Simulation summary

crystal & space group & case & theory & remark & result \\
\hline
Li3LaP2 & P-3m1 & - & HSE & - & calculated E$_{g}$ 1.02 eV \\
Al2 Mg1 Se4 & P$\bar{4}$2m & - & r²SCAN+rVV10 & - & C11 68.0 GPa; C12 49.3 GPa; C13 30.6 GPa; C33 60.1 GPa; C44 26.1 GPa; C66 45.1 GPa \\
ordered YAgSe$_{1.5}$S$_{0.5}$ & Cm & at 2 GPa & GGA-PBEsol & - & lowest q = 0 optical phonon frequency ν$_{opt}$ (minus sign if imaginary) 56.28 cm^-1; ε$_{∞}$ (isotropic average) 8.744; zero-frequency electronic refractive index (directional average) 2.957 \\
BaSrSn & Pnma & holes & r²SCAN + spin-orbit coupling & The undoped crystal's own electrons and holes change the coefficient by 10 μV/K or more up to 10¹⁹ per cm³ at 600 K and up to 10²⁰ at 900 K, and the second set's often at heavier doping and lower temperature too. Those values, of which some even have their sign reversed, hang on the gap, and on giving electrons and holes the same relaxation time. r2SCAN usually makes a gap too narrow. HSE06 gives these bands a gap of 0.33 eV & Seebeck coefficient (1e+18 cm⁻³ doping, 300 K) 469 uV/K; Seebeck coefficient (1e+19 cm⁻³ doping, 300 K) 275 uV/K; Seebeck coefficient (1e+20 cm⁻³ doping, 300 K) 97 uV/K \\
Li2SrBr4 & Pnma & (111) surface & r²SCAN & - & surface energy 0.24 J m⁻² \\
CaB4 & P4/mbm & - & r²SCAN & - & bulk modulus B$_{0}$ 149 GPa \\
Nb1 Se1 Te1 & P2$_{1}$/m & - & r²SCAN+rVV10 & - & enthalpy of formation -0.74 eV atom⁻¹ \\
Y4NiMn3O12 & P-1 & - & r²SCAN & - & largest site-resolved magnetic moment 3.27 μ_B; spontaneous magnetization 0.689 T; E(lowest non-FM order) − E(FM) 6 meV per magnetic atom \\
ZnGa4As4S & R3m & - & Boltzmann equation in r²SCAN+rVV10 & - & proportion of κ$_{L}$ due to wave-like phonon tunnelling at 300 K (Boltzmann equation, r2SCAN) 0.84 %; κ$_{L}$ anisotropy (max/min) at 300 K from the r²SCAN phonon BTE 1.26; r2SCAN BTE phonon thermal conductivity κ$_{ph}$ in the direction of poorest heat conduction at 300 K 19.58 W/mK; ⟨Γ/ω⟩ (phonon BTE, r2SCAN, 300 K) 1.05 %; direction-averaged lattice contribution to the thermal conductivity at 300 K from Boltzmann transport theory at the r2SCAN level 22.97 W/mK; average κ$_{lat}$ (r2SCAN+vdW, 300 K, grain size 20 nm) 4.22 W/mK \\
Ca2 Mg1 Sr2 & I4/mmm & - & r²SCAN & - & reflectance at a wavelength of 450 nm 46 %; reflectance at a wavelength of 550 nm 57 %; reflectance at a wavelength of 633 nm 66 %; reflectance at a wavelength of 650 nm 69 % \\
ordered Rb$_{2}$NaP$_{0.5}$As$_{0.5}$ & P$\bar{6}$m2 & - & r²SCAN+SOC & - & enthalpy of formation -0.41 eV atom⁻¹ \\
Ti7WN8 & Fm-3m & - & r²SCAN & - & mean net atomic charge of Ti from Bader analysis 1.83 e; mean net atomic charge of W from Bader analysis 1.77 e; mean net atomic charge of N from Bader analysis -1.82 e \\
Cl6 Tl3 Yb1 & P2$_{1}$/c & - & r²SCAN+rVV10 & - & magnetic moment 0.00 Bohr magnetons per atom \\
CaCl$_{2}$ (010) on top of SrY$_{2}$O$_{4}$ (001) & - & - & r²SCAN+rVV10 & - & interface separation energy 0.810 J m⁻²; shortest distance across the interface 2.20 Å; interfacial dipole 1.77 eV \\
In1 Li1 Se1 Te1 & Cc & - & HSE & - & calculated E$_{g}$ 2.26 eV \\
Ge1 Rb2 S3 & C2/m & Al-on-Ge substitution, in the growth limit that most favours this defect & r²SCAN+rVV10 with HSE06 band edges & - & defect formation energy at mid-gap 0.40 eV \\
B3 O8 Rb2 Sb1 & P2$_{1}$/c & - & r²SCAN & - & m* of holes at 6° from the a-axis 9.4 mₑ; m$_{h}$* along b 36 mₑ \\
As1 Ge1 Se1 & Pnna & - & r²SCAN+rVV10 & - & valence-band density-of-states effective mass 4.6 mₑ; effective DOS N$_{v}$ (T = 300 K) 2.5e+20 cm⁻³; energy separation between the two highest valence bands 0.00 eV \\
chalcopyrite CuGaSe2 & I-42d & temperature: 300 & r²SCAN+rVV10 & - & r2SCAN BTE lattice thermal conductivity along c at 300 K 9.67 W/mK \\
O1 Zr3 & P6$_{3}$22 & - & GGA-PBEsol & - & enthalpy of formation -1.47 eV atom⁻¹ \\
gadolinium oxide hydroxide & P2$_{1}$/m & - & r²SCAN & - & electron effective mass m$_{n}$* (density of states) 0.62 mₑ; N$_{c}$ at 300 K 1.2e+19 cm⁻³; CB1–CB2 separation within the CBM spin channel 0.41 eV; m$_{h}$* 2.2 mₑ; valence-band density-of-states effective mass 2.7 mₑ; effective DOS N$_{v}$ (T = 300 K) 1.1e+20 cm⁻³ \\
PuPO4 & P21/c & - & r²SCAN & - & one-dimensional r.m.s. amplitude of vibration of plutonium atoms at 298 K 0.069 Å; one-dimensional r.m.s. amplitude of vibration of phosphorus atoms at 298 K 0.065 Å; one-dimensional r.m.s. amplitude of vibration of oxygen atoms at 298 K 0.091 Å \\
Cu1 In1 Pd2 & P4/mmm & -1% biaxial strain parallel to (110) & r²SCAN & - & calculated E$_{g}$ 0.00 eV \\
Cu2 O3 Sr1 & Cmmm & - & Boltzmann equation in r²SCAN+U & without scattering by spins & κ$_{L}$,max/κ$_{L}$,min at 300 K from the r²SCAN+U phonon BTE 2.75; smallest principal value of the lattice thermal conductivity tensor at 300 K from the Boltzmann transport equation with r²SCAN+U 4.62 W/mK; mean phonon thermal conductivity κ$_{ph}$ at 300 K calculated using r2SCAN with a Hubbard U correction 8.60 W/mK \\